First-principles data

compound, symmetry, system, functional, remark, result
SrCa2BiN, P4/mmm, at 600 K, r2SCAN+rVV10, -, κ_ph 2.1 W m⁻¹ K⁻¹; isotopically pure lattice thermal conductivity 2.1 W m⁻¹ K⁻¹; κ_L at 100 nm grain size 1.8 W m⁻¹ K⁻¹; thermal diffusivity due to phonons 1.3 mm²/s; volumetric heat capacity at constant volume 1.64 MJ/(m³ K); heat-capacity-weighted relative anharmonic linewidth (% of phonon frequency) 5.2
Rb2LiVS4, Fddd, 300 K, r2SCAN+rVV10, -, κ_lat (a axis) 0.79 W m⁻¹ K⁻¹; LTC along the b-axis 0.46 W m⁻¹ K⁻¹; c-axis lattice thermal conductivity 0.42 W m⁻¹ K⁻¹
thorium nitride fluoride (ThNF), R-3m, 600 K, DFT-r2SCAN, -, κ_lat (a axis) 5.0 W m⁻¹ K⁻¹; LTC along the b-axis 5.0 W m⁻¹ K⁻¹; c-axis lattice thermal conductivity 2.4 W m⁻¹ K⁻¹
rubidium vanadyl phosphate (RbVO(PO4)), P2_12_12_1, 300 K, r2SCAN+U, -, LTC along the b-axis 1.1 W m⁻¹ K⁻¹; c-axis lattice thermal conductivity 1.1 W m⁻¹ K⁻¹
Ba4Hf3O10, I4/mmm, 600 K, DFT-r2SCAN, -, κ_lat (a axis) 2.8 W m⁻¹ K⁻¹; LTC along the b-axis 2.8 W m⁻¹ K⁻¹; c-axis lattice thermal conductivity 1.7 W m⁻¹ K⁻¹
CuGa5Se8, P-42m, at 600 K, DFT-r2SCAN, -, κ_lat (a axis) 3.5 W m⁻¹ K⁻¹; LTC along the b-axis 3.5 W m⁻¹ K⁻¹; c-axis lattice thermal conductivity 2.3 W m⁻¹ K⁻¹
MgHgSn2P4, I-4, at 600 K, r2SCAN+rVV10, -, κ_ph 1.8 W m⁻¹ K⁻¹; isotopically pure lattice thermal conductivity 1.8 W m⁻¹ K⁻¹; κ_L at 100 nm grain size 1.1 W m⁻¹ K⁻¹; thermal diffusivity due to phonons 1.1 mm²/s; volumetric heat capacity at constant volume 1.61 MJ/(m³ K); heat-capacity-weighted relative anharmonic linewidth (% of phonon frequency) 2.3
Al3AsTe3, Cm, 300 K, r2SCAN+rVV10, -, κ_ph 7.8 W m⁻¹ K⁻¹; isotopically pure lattice thermal conductivity 8.2 W m⁻¹ K⁻¹; κ_L at 100 nm grain size 4.8 W m⁻¹ K⁻¹; thermal diffusivity due to phonons 5.9 mm²/s; volumetric heat capacity at constant volume 1.32 MJ/(m³ K); heat-capacity-weighted relative anharmonic linewidth (% of phonon frequency) 0.59
IGZO (ZnInGaO4), R3m, 300 K, DFT-r2SCAN, -, κ_ph 22 W m⁻¹ K⁻¹; isotopically pure lattice thermal conductivity 23 W m⁻¹ K⁻¹; κ_L at 100 nm grain size 10 W m⁻¹ K⁻¹; thermal diffusivity due to phonons 8.1 mm²/s; volumetric heat capacity at constant volume 2.77 MJ/(m³ K); heat-capacity-weighted relative anharmonic linewidth (% of phonon frequency) 1.4
Nb3O7F, Cm, 300 K, DFT-r2SCAN, -, κ_lat (a axis) 7.1 W m⁻¹ K⁻¹; LTC along the b-axis 7.4 W m⁻¹ K⁻¹; c-axis lattice thermal conductivity 7.8 W m⁻¹ K⁻¹
BaSrMgSi2O7, P2_1, 600 K, DFT-r2SCAN, -, κ_lat (a axis) 1.1 W m⁻¹ K⁻¹; LTC along the b-axis 2.0 W m⁻¹ K⁻¹; c-axis lattice thermal conductivity 2.0 W m⁻¹ K⁻¹
Ca2YBiO6, R3, 300 K, DFT-r2SCAN, -, κ_ph 7.7 W m⁻¹ K⁻¹; isotopically pure lattice thermal conductivity 7.7 W m⁻¹ K⁻¹; κ_L at 100 nm grain size 4.4 W m⁻¹ K⁻¹; thermal diffusivity due to phonons 3.2 mm²/s; volumetric heat capacity at constant volume 2.37 MJ/(m³ K); heat-capacity-weighted relative anharmonic linewidth (% of phonon frequency) 1.8
BeCdSi2P4, I-4, 600 K, DFT-r2SCAN, -, κ_ph 8.8 W m⁻¹ K⁻¹; isotopically pure lattice thermal conductivity 9.0 W m⁻¹ K⁻¹; κ_L at 100 nm grain size 4.7 W m⁻¹ K⁻¹; thermal diffusivity due to phonons 4.3 mm²/s; volumetric heat capacity at constant volume 2.07 MJ/(m³ K); heat-capacity-weighted relative anharmonic linewidth (% of phonon frequency) 1.1
Ca5TaN5, Pbcm, 600 K, DFT-r2SCAN, -, κ_lat (a axis) 2.1 W m⁻¹ K⁻¹; LTC along the b-axis 2.1 W m⁻¹ K⁻¹; c-axis lattice thermal conductivity 2.7 W m⁻¹ K⁻¹
CrSnO2, P6_3/mmc, 600 K, r2SCAN+U, "metallic, and in good metals electrons carry most of the heat; the lattice part leaves out scattering by electrons, so may be too high", κ_lat (a axis) 14 W m⁻¹ K⁻¹; LTC along the b-axis 14 W m⁻¹ K⁻¹; c-axis lattice thermal conductivity 6.1 W m⁻¹ K⁻¹
monoclinic lanthanum disulphide, -, 300 K, DFT-r2SCAN, -, κ_ph 3.0 W m⁻¹ K⁻¹; isotopically pure lattice thermal conductivity 3.0 W m⁻¹ K⁻¹; κ_L at 100 nm grain size 2.2 W m⁻¹ K⁻¹; thermal diffusivity due to phonons 1.8 mm²/s; volumetric heat capacity at constant volume 1.64 MJ/(m³ K); heat-capacity-weighted relative anharmonic linewidth (% of phonon frequency) 1.7